r2SCANh gives zinc blende gallium(III) nitride a unit cell volume of 90.32 Å³ and a number of atoms in the cell of 8.
GGA-PBEsol gives Ga4 In1 P2 Sb3 in Imm2 a unit-cell volume of 519.4 Å³ and a number of formula units Z of 2.
r²SCAN predicts that ScIn(PO4)2 in I-4m2 has a unit cell volume of 258.0 Å³, a number of atoms in the cell of 24 and a volume per atom of 10.75 Å³.
GGA-PBEsol gives CsCl-type YZn a volume of the unit cell of 43.63 Å³, a number of formula units Z of 1 and a volume per atom of 21.82 Å³.
r²SCAN predicts that C4 Nb1 Ta3 Ti1 in Cm has a volume of the unit cell (18 atoms) of 218.3 Å³.
r²SCAN predicts that Ir1 Ti4 Zn1 in P4/mmm has a unit cell volume (6 atoms) of 94.20 Å³.
GGA-PBEsol gives Al4 Cu1 Mo10 Rh1 in I-42m a cell volume V (Z = 2) of 470.0 Å³.
r²SCAN predicts that Ge1 Mn1 N5 Si2 in P21/m has a cell volume V of 200.0 Å³ and a number of formula units Z of 2.
optB88-vdW predicts that Au1 I1 P2 in Pmma has a unit cell volume (Z = 2) of 198.7 Å³ and a volume per atom of 24.84 Å³.
HSE06 gives Mg1 O6 Sn2 Sr1 in C2/m a cell volume V of 299.4 Å³ and a number of atoms in the cell of 20.
SevenNet-0 (machine-learned potential) gives Au3 Mg1 Mn1 Sn1 in R3m (remark: not the ground state) a unit-cell volume (hexagonal axes) of 352.8 Å³, a number of formula units Z of 3 and a volume per atom of 19.60 Å³.
HSE06 predicts that Cd1 Cs1 La1 Te3 in Cmcm has a unit cell volume of 989.8 Å³ and a number of atoms in the cell of 24.
rev-vdW-DF2 predicts that Pt2 S6 Sn1 in P-31m has a cell volume of 188.2 Å³ and a number of atoms in the cell of 9.
MACE-MPA-0 (machine-learned potential) gives CuCd2GaS4 in Cm a unit cell volume of 375.9 Å³ and a number of formula units Z of 2.
r²SCAN gives westerveldite (iron arsenide) a unit-cell volume of 112.1 Å³ and a number of formula units Z of 4.
r2SCAN+D3(BJ) gives Br1 C1 Cl1 Y2 in P1 a conventional cell volume of 341.7 Å³, a number of atoms in the cell of 15 and a volume per atom of 22.78 Å³.
r2SCAN+rVV10 predicts that Al1 As2 Cs1 in P42/mnm has a unit cell volume of 470.9 Å³ and a number of atoms in the cell of 16.
LDA gives Mg1 Se6 Sn2 Zn3 in P31m a unit-cell volume of 311.0 Å³ and a number of formula units Z of 1.
GGA-PBE gives Ag1 Cl2 Cu1 in P4/mmm a cell volume of 79.34 Å³ and a number of formula units Z of 1.
GGA-PBEsol gives HfNb3Mo2Ge4 in Amm2 a conventional cell volume (Z = 2) of 324.2 Å³.
r²SCAN predicts that Cu1 F48 In7 Nb8 in R-3 has a cell volume (hexagonal axes, 192 atoms) of 3633 Å³.
r2SCAN+rVV10 gives Bi14 Cs1 Ni14 Te4 Y16 in Pm a volume of the unit cell (49 atoms) of 1239 Å³ and a volume per atom of 25.29 Å³.
vdW-DF3-opt1 predicts that Cd1 Hg3 S1 Se2 Te1 in Cm has a conventional cell volume of 475.0 Å³ and a number of formula units Z of 2.
r²SCAN gives Ir2 Sn3 in P63/mmc a unit-cell volume (Z = 2) of 206.4 Å³.